Computed values

We ran r²SCAN on AgBiW2O8 (P-1) and found that its electron effective mass m* is 1.05 m_e. We ran r²SCAN on K2BaSnSeS3 (Cc) and found that its magnetic moment per atom is 0.00 Bohr magnetons per atom. We ran r2SCAN+rVV10 on KNa2AsBr6 (R3) and found that its energy above the convex hull is 57 meV atom⁻¹, its cohesive energy is 2.77 eV atom⁻¹ and its density is 3.45 g/cc. We ran r2SCAN + SOC on electron carriers in SrCuScSe3 (P21/m) (remark: The undoped crystal's own electrons and holes change the coefficient by 10 μV/K or more up to 10¹⁸ per cm³ at 600 K and up to 10¹⁹ at 900 K, and the second set's often at heavier doping and lower temperature too. Those values hang on the gap, and on giving electrons and holes the same relaxation time. r2SCAN usually makes a gap too narrow. HSE06 gives these bands a gap of 1.27 eV) and found that its highest power factor normalised by the relaxation time at 300 K is 6.7 ×10¹⁰ W/(m K² s), its highest power factor normalised by the relaxation time at 600 K is 13 ×10¹⁰ W/(m K² s) and its highest power factor normalised by the relaxation time at 900 K is 18 ×10¹⁰ W/(m K² s). We ran r²SCAN on LaB2C (Pbam) and found that its bare plasma frequency ωpl is 2.73 eV, its rms electron group velocity at EF is 4.18 ×10⁵ m/s, its interconnect figure of merit ρλ is 29.6 ×10⁻¹⁶ Ω m², its lowest plasma frequency ωp is 2.55 eV, its highest plasma frequency ωp in any direction is 2.89 eV and its resistivity scaling figure of merit ρλ for the best axis is 27.9 ×10⁻¹⁶ Ω m². We ran r²SCAN on SrTe (F-43m) and found that its density is 3.453 g/cc, its mean NN distance is 3.227 angstrom, its a is 7.453 angstrom and its minimum distance from Sr to any other atom is 3.227 angstrom. When SrTe (rock-salt, Fm-3m) is measured, the density is 4.83 g/cm³. When Ag4ZnGa5 (C2/m) is calculated with r²SCAN, the occupation n_4p per Ga atom is 2.3 and the occupied Ga 4p band centre relative to EF is -3.82 eV. When ZnCoO3 (P-1) is calculated with HSE06, the largest sphere-integrated Co moment magnitude is 0.92 Bohr magnetons. When the junction between Zn0.8125Mg0.1875S0.0625Se0.9375 and GeSn (Sn fraction 0.0625) grown on GaAs(110) is calculated with HSE06 + SOC, the Ev(Zn0.8125Mg0.1875S0.0625Se0.9375) - Ev(Ge0.9375Sn0.0625) is -1.857 eV, the theoretical band gap of Zn0.8125Mg0.1875S0.0625Se0.9375 is 2.538 eV and the theoretical band gap of Ge0.9375Sn0.0625 is 0.483 eV. When LiAsO3 (C2/c) (for T = 300 K) is calculated with r²SCAN, the κ_lat (a axis) is 1.5 W/mK, the κL,b is 1.5 W/mK and the c-axis phonon thermal conductivity kph is 2.8 W/mK. We ran r2SCAN+rVV10 on TiIr3 (100) [Pm-3m] on YPd3 (100) [Pm-3m] and found that its work of separation (WoS) is 4.40 J m-2, its closest atomic contact across the interface is 2.59 angstrom and its contact potential difference (CPD) is 0.50 eV. We ran r²SCAN on a neutral Cl vacancy in tetragonal LaOCl (P4/nmm) (Cl-rich) and found that its formation energy before relaxation is 4.69 eV and its change in total magnetic moment is 1 Bohr magnetons.